DFT results

Rh6MnCuGa8 [I4/mmm] / PBEsol (remark: another spin order may be lower) / net moment 2.13 μB/formula unit
Mn2SeO6 [#149] / r2SCAN+U / net moment 8.00 μB/formula unit
Nb2Mn4GeSi [P4/mmm] / r2SCAN (remark: doubtful: it relaxed to a cell whose proportions differ from the given one's by over 8%; another spin order may be lower) / net moment 10.44 μB/formula unit
Ta5Rh [Cmmm] / r2SCAN / net moment 0.00 μB/formula unit
LiPbFeF6 [#163] / r2SCAN / net moment 0.00 μB/formula unit
Sr3Ga2O6 [#146] / r2SCAN / net moment 0.00 μB/formula unit
orthorhombic Sr2Si [#62] / r2SCAN / net moment 0.00 μB/formula unit
weberite-type Gd3NbO7 [#63] / r2SCAN / net moment 0.00 μB/formula unit
NaLi2NpBr6 [#146] / r2SCAN+U / net moment 4.0 μB/formula unit
FeIr6Cu [#123] / HSE06 (remark: another spin order may be lower) / net moment 5.97 μB/formula unit
CoMnV2O7 [C2] / PBEsol (remark: another spin order may be lower) / net moment 7.73 μB/formula unit
orthorhombic LaTiO3 / r2SCAN+U / net moment 0.00 μB/formula unit
TaPdSi [#62] / PBE / net moment 0.00 μB/formula unit
TaCo2Al5 [#139] / r2SCAN / net moment 0.00 μB/formula unit
Ba2ScFeO6 [Fm-3m] / LAK (remark: not the ground state) / net moment 3.0 μB/formula unit
Sc2Mn3Os [#194] / r2SCAN / net moment 0.00 μB/formula unit
Zr15O29(TeO3) [#1] / r2SCAN / net moment 0.00 μB/formula unit
MgCoP2O7 [#5] / r2SCAN+U / net moment 0.00 μB/formula unit
GdCd3 [#194] / HSEsol (remark: other calculations of this phase find no net moment) / net moment 7.40 μB/formula unit
TaMnIrRh [#47] / optB88-vdW (remark: another spin order may be lower) / net moment 1.90 μB/formula unit
Fe2Mo3O8 [#186] / r2SCANh / net moment 0.00 μB/formula unit
NaSr4B3N6 [#229] / PBE / net moment 0.00 μB/formula unit
SrZn2P2 [#164] / r2SCAN / net moment 0.00 μB/formula unit
Nd2S2Te [#164] / r2SCAN (remark: doubtful: the cell isn't fully relaxed; other calculations of this phase find no net moment) / net moment 6.0 μB/formula unit
BaGd2Se3 [#12] / r2SCAN / net moment 0.00 μB/formula unit
ZrTe [P-6m2] / r2SCAN+rVV10 / net moment 0.00 μB/formula unit
SrO2 [#71] / r2SCAN / net moment 0.00 μB/formula unit
FeNiCu2 [#99] / r2SCAN / net moment 3.50 μB/formula unit
rhombohedral CrCl3 [#148] / r2SCAN+U+rVV10 (remark: the magnetic order is undecided) / net moment 3.0 μB/formula unit
BaCuGa [#198] / r2SCAN / net moment 0.00 μB/formula unit
Ba2SrSiO [#62] / r2SCAN+rVV10 / net moment 0.00 μB/formula unit
Hg3BeTe4 [#215] / r2SCAN+rVV10 / net moment 0.00 μB/formula unit